DFT results

Task: estimate the r2SCAN result for the (10-11) face of yttrium scandate (space group R-3) (O termination above Sc).
Answer: occupied surface-state energy referenced to the valence band top 0.23 eV, bulk CBM minus lowest unoccupied surface-state energy 0.26 eV and azimuthally averaged tensile surface stress -1.0 N/m

Task: estimate the r2SCAN+rVV10 result for luzonite-type In$_{0.75}$Ga$_{0.25}$As (space group P-43m).
Answer: energy separation ΔE to the next valence band 0.00 eV

Task: estimate the r2SCAN+rVV10 result for lead diselenide (space group Pa-3).
Answer: B$_{0}$ 43 GPa

Q: What does r2SCAN+U give for ordered Na$_{1.5}$Li$_{0.5}$MnO$_{3}$ (space group C2/m)?
A: The spin splitting between the valence band edges is 0.34 eV and the absolute difference between majority- and minority-spin CBM energies is 0.93 eV.

Task: estimate the r2SCAN result for La replacing Zr (La$_{\mathrm{Zr}}$) in ordered Hf$_{0.5}$Zr$_{0.5}$O$_{2}$ (space group Pc) (alloy in an ordered configuration) (remark: the host may rearrange around La_Zr(+1)).
Answer: ε(+1/0) − E$_{v}$ -0.06 eV

Task: estimate the r2SCAN result for NiSi$_{3}$P$_{4}$ (space group I-42m).
Answer: formation enthalpy -0.30 eV/atom

Q: What does r2SCAN+U give for Ca$_{2}$CoTiO$_{6}$ (space group P2$_{1}$/c)?
A: The zz component of the Ca electric-field-gradient tensor in its principal axis system is -2.03 ×10²¹ V/m², the calcium electric field gradient (EFG) asymmetry parameter is 0.79, the magnitude of C$_{Q}$(Ca) is 2.01 MHz, the highest nuclear quadrupole resonance frequency of calcium is 0.402 MHz, the zz component of the Co electric-field-gradient tensor in its principal axis system is 13.3 ×10²¹ V/m² and the cobalt electric field gradient (EFG) asymmetry parameter is 0.27.

Task: estimate the PET-OMat-S (machine-learned potential) result for Sc2SiTe (space group R-3m) (+2% biaxial strain in the (10-10) plane, other dimensions held).
Answer: lowest ω$_{opt}$(Γ) (< 0 if imaginary) 115.3 cm-1

Task: estimate the r2SCAN result for the (110) face of Y$_{2}$MgFeC (space group P4/mmm) (2 Y termination above MgFeC).
Answer: electron work function 3.16 eV

Q: What does PBEsol give for NaBeAs (space group P6$_{3}$/mmc) (+1% (10-10) biaxial strain)?
A: The lowest ω$_{opt}$(Γ) (< 0 if imaginary) is 63.53 cm-1.

Q: What does r2SCAN give for Zn2GaO2N (space group Cmc21) (remark: signs depend on the cell's orientation)?
A: The piezoelectric charge coefficient d15 is 8.4 pC/N, the piezoelectric charge coefficient d24 is 7.4 pC/N, the piezoelectric charge coefficient d31 is 3.5 pC/N, the piezoelectric charge coefficient d32 is 3.0 pC/N and the piezoelectric charge coefficient d33 is -5.6 pC/N.

Q: What does HSE06 give for Cs$_{3}$TlPu$_{2}$Cl$_{9}$ (space group C2/m)?
A: The theoretical bandgap is 0.00 eV.

Task: estimate the r2SCAN result for Cs$_{6}$BaF$_{8}$ (space group Fm-3m).
Answer: conduction-band effective mass 0.59 mₑ

Task: estimate the optB86b-vdW+U result for ordered CdS$_{0.5}$Se$_{0.25}$Te$_{0.25}$ (space group I-42m).
Answer: average volume per atom 28.5 Å^3/atom

Q: What does DD-RSH-CAM give for MgCd$_{2}$SSe$_{2}$ (space group Cm)?
A: The theoretical bandgap is 2.87 eV.

Task: estimate the r2SCAN+U result for Cu$_{2}$NiTi$_{3}$(PO$_{4}$)$_{6}$ (space group P1).
Answer: max. atomic-sphere spin moment m$_{s}$ 1.73 μB